Computed values

| Formula | Space group | System | Functional | Result |
|---|---|---|---|---|
| Ti2AgAl | P3m1 | - | PET-MAD-S 1.6 (machine-learned potential) | formation energy -0.05 eV/atom |
| InTeI | R3m | - | r2SCAN+rVV10 | hole effective mass in the heaviest direction 2.29 mₑ; VB1–VB2 splitting at the VBM 0.00 eV; minimum CB to CB+1 separation ΔE_min around the CBM 1.49 eV; minimum splitting between the top two valence bands near the VBM 0.00 eV |
| ordered Zr0.5Ti0.5Si2 | Amm2, no. 38 | - | PBE | near-Fermi-level density of states (DOS, window half-width ≈ 0.2 eV) 0.225 states/eV per atom |
| Rh2CoAl | Fm-3m | - | r²SCAN | ρ_calc 9.32 g/cc; cohesion energy 5.34 eV/atom |
| Ag2BaTe2 | P-3m1, no. 164 | - | r2SCAN+rVV10 | calculated band gap 1.40 eV |
| ordered Mg0.5Zn0.5S0.75Se0.25 | Cm, no. 8 | 4/4 superlattice | r²SCAN | CBM effective mass 0.23 mₑ |
| AuSiSr | P-6m2, no. 187 | - | r²SCAN | net spin moment 0.00 μB/atom |
| CuHf2Ni | P2_1/m, no. 11 | treated as non-magnetic | PBE | K0 137 GPa |